Calculated properties

At the r2SCAN level, Mg3Ir4Sn (Pmmm) shows a single-crystal elastic constant C11 of 275 GPa, a single-crystal elastic constant C12 of 126 GPa, a single-crystal elastic constant C13 of 126 GPa, a single-crystal elastic constant C22 of 316 GPa, a single-crystal elastic constant C23 of 82.7 GPa and a single-crystal elastic constant C33 of 309 GPa.
According to r2SCAN, PdAu2Zn4 (Cmmm, #65) has a single-crystal elastic constant C44 of 22.8 GPa, a single-crystal elastic constant C55 of 44.6 GPa and a single-crystal elastic constant C66 of 55.5 GPa.
According to r²SCAN+rVV10, SrAs2Se4 (P1, #1) has a single-crystal elastic constant C44 of 3.7 GPa, a single-crystal elastic constant C55 of 3.3 GPa, a single-crystal elastic constant C66 of 14.5 GPa, a single-crystal elastic constant C14 of 0.1 GPa, a single-crystal elastic constant C15 of -0.4 GPa and a single-crystal elastic constant C16 of -5.6 GPa.
According to r2SCAN, Sc3PSe2 (C2/m, #12) has a single-crystal elastic constant C46 of 18.4 GPa.
According to r2SCAN, Ag6BiF12 (P-1, #2) has a single-crystal elastic constant C45 of -0.5 GPa, a single-crystal elastic constant C46 of -1.6 GPa and a single-crystal elastic constant C56 of -0.1 GPa.
At the r2SCAN level, NbRhPdCu (I-4m2, #119) shows a single-crystal elastic constant C11 of 276 GPa, a single-crystal elastic constant C12 of 187 GPa, a single-crystal elastic constant C13 of 191 GPa, a single-crystal elastic constant C33 of 312 GPa, a single-crystal elastic constant C44 of 105 GPa and a single-crystal elastic constant C66 of 140 GPa.
At the r2SCAN level, Ca2Pt2Al (C2/c, #15) shows a single-crystal elastic constant C11 of 153 GPa, a single-crystal elastic constant C12 of 59.7 GPa, a single-crystal elastic constant C13 of 66.1 GPa, a single-crystal elastic constant C22 of 115 GPa, a single-crystal elastic constant C23 of 53.2 GPa and a single-crystal elastic constant C33 of 141 GPa.
According to r2SCAN, Sr5Ga2Sb (I4/mcm, #140) has a single-crystal elastic constant C11 of 53.5 GPa, a single-crystal elastic constant C12 of 16.0 GPa, a single-crystal elastic constant C13 of 21.2 GPa, a single-crystal elastic constant C33 of 37.8 GPa, a single-crystal elastic constant C44 of 23.6 GPa and a single-crystal elastic constant C66 of 23.7 GPa.
At the r²SCAN+rVV10 level, Sb6O5F8 (P1, #1) shows a single-crystal elastic constant C44 of 6.6 GPa, a single-crystal elastic constant C55 of 11.7 GPa, a single-crystal elastic constant C66 of 8.0 GPa, a single-crystal elastic constant C14 of -4.1 GPa, a single-crystal elastic constant C15 of -3.2 GPa and a single-crystal elastic constant C16 of 4.7 GPa.
According to r2SCAN, Ca2In7Sn2 (C2/m, #12) has a single-crystal elastic constant C11 of 59.4 GPa, a single-crystal elastic constant C12 of 34.6 GPa, a single-crystal elastic constant C13 of 31.1 GPa, a single-crystal elastic constant C22 of 53.3 GPa, a single-crystal elastic constant C23 of 38.2 GPa and a single-crystal elastic constant C33 of 51.9 GPa.
At the r²SCAN+U level, Mg2MnAsO6 (P1) shows a single-crystal elastic constant C45 of -1.8 GPa, a single-crystal elastic constant C46 of 6.6 GPa and a single-crystal elastic constant C56 of -4.4 GPa.
According to r²SCAN+rVV10, AlTeSe4 (P2/m, #10) has a single-crystal elastic constant C44 of 9.3 GPa, a single-crystal elastic constant C55 of 11.1 GPa, a single-crystal elastic constant C66 of 38.2 GPa, a single-crystal elastic constant C15 of 4.9 GPa, a single-crystal elastic constant C25 of -5.2 GPa and a single-crystal elastic constant C35 of -0.1 GPa.
According to r2SCAN, Ta3Mn4Al (P4/mmm, #123) has a single-crystal elastic constant C11 of 320 GPa, a single-crystal elastic constant C12 of 119 GPa, a single-crystal elastic constant C13 of 116 GPa, a single-crystal elastic constant C33 of 245 GPa, a single-crystal elastic constant C44 of 106 GPa and a single-crystal elastic constant C66 of 100 GPa.
According to r2SCAN, Ba2RhAu (P2_1/m, #11) has a single-crystal elastic constant C11 of 47.4 GPa, a single-crystal elastic constant C12 of 27.5 GPa, a single-crystal elastic constant C13 of 22.5 GPa, a single-crystal elastic constant C22 of 49.3 GPa, a single-crystal elastic constant C23 of 24.2 GPa and a single-crystal elastic constant C33 of 55.5 GPa.
At the r2SCAN level, Cd3O2S (Cc, #9) shows a single-crystal elastic constant C46 of -10.2 GPa.
At the r²SCAN+rVV10 level, RbSnSe2S (P-1) shows a single-crystal elastic constant C24 of 5.2 GPa, a single-crystal elastic constant C25 of -2.5 GPa, a single-crystal elastic constant C26 of -2.8 GPa, a single-crystal elastic constant C34 of -2.0 GPa, a single-crystal elastic constant C35 of 3.3 GPa and a single-crystal elastic constant C36 of 2.0 GPa.
According to r2SCAN, Sc2RhSi (Amm2, #38) has a single-crystal elastic constant C11 of 176 GPa, a single-crystal elastic constant C12 of 104 GPa, a single-crystal elastic constant C13 of 88.2 GPa, a single-crystal elastic constant C22 of 104 GPa, a single-crystal elastic constant C23 of 72.8 GPa and a single-crystal elastic constant C33 of 191 GPa.
At the r2SCAN level, Sc6ZrIn (P4/mmm, #123) shows a single-crystal elastic constant C11 of 90.8 GPa, a single-crystal elastic constant C12 of 42.0 GPa, a single-crystal elastic constant C13 of 54.7 GPa, a single-crystal elastic constant C33 of 89.1 GPa, a single-crystal elastic constant C44 of 55.8 GPa and a single-crystal elastic constant C66 of 50.8 GPa.
According to r2SCAN, Nb2NiGe (P21/m) has a single-crystal elastic constant C44 of 139 GPa, a single-crystal elastic constant C55 of 65.9 GPa, a single-crystal elastic constant C66 of 102 GPa and a single-crystal elastic constant C35 of 32.8 GPa.
According to r2SCAN, Sr4O3F2 (C2/m, #12) has a single-crystal elastic constant C46 of -7.5 GPa.
According to r2SCAN, GaAl(BO3)2 (R-3, #148) has a single-crystal elastic constant C15 of 1.1 GPa.
According to r²SCAN+rVV10, BiScSe3 (R3m) has a single-crystal elastic constant C11 of 91.0 GPa, a single-crystal elastic constant C12 of 26.8 GPa, a single-crystal elastic constant C13 of 16.3 GPa, a single-crystal elastic constant C33 of 46.5 GPa, a single-crystal elastic constant C44 of 15.1 GPa and a single-crystal elastic constant C14 of -5.6 GPa.
According to r2SCAN, ZrTi2Ru3 (P4/mmm, #123) has a single-crystal elastic constant C11 of 407 GPa, a single-crystal elastic constant C12 of 107 GPa, a single-crystal elastic constant C13 of 124 GPa, a single-crystal elastic constant C33 of 405 GPa, a single-crystal elastic constant C44 of 79.9 GPa and a single-crystal elastic constant C66 of 80.0 GPa.
At the r2SCAN level, Bi3W2SbO12 (P1) shows a single-crystal elastic constant C45 of -0.5 GPa, a single-crystal elastic constant C46 of -2.5 GPa and a single-crystal elastic constant C56 of -2.6 GPa.